First-principles data

Calculations on Li2Zn3GeP4 in I-42m with r2SCAN yield a magnetic moment of 0.00 μB per formula unit.